According to PET-OMAD-S (machine-learned potential), K4CdZnSn2 (Cm, monoclinic) has a polycrystalline transverse sound velocity of 1.479 km/s and an elastic Debye temperature θ_D of 149.3 K.